First-principles data

When KPbTlBr6 [P312] is calculated with r2SCAN, the unit cell volume (9 atoms) is 343.9 Å³.
We ran r2SCAN on KCu4Te4 [R-3m] and found that its unit cell volume (hexagonal axes, 54 atoms) is 1524 Å³.
When Al2Se3 [Cc] is calculated with r2SCAN, the volume of the conventional unit cell (Z = 4) is 507.4 Å³.
We ran PBEsol on BaPbHf2O6 [Pmm2] and found that its conventional cell volume (10 atoms) is 143.8 Å³.
We ran r2SCAN on BeInAlTeSe3 [P1] and found that its unit cell volume is 181.9 Å³ and its number of formula units Z is 1.
We ran r2SCAN on ZrTi3O8 [C222] and found that its cell volume V is 291.1 Å³ and its number of formula units Z is 2.
We ran r2SCANh on Na2PdH2 [I4/mmm] and found that its unit-cell volume is 140.7 Å³, its number of atoms in the cell is 10 and its volume per atom is 14.07 Å³.
When TlLa2Cl7 [P1] is calculated with HSE06, the unit-cell volume is 347.5 Å³ and the number of atoms in the cell is 10.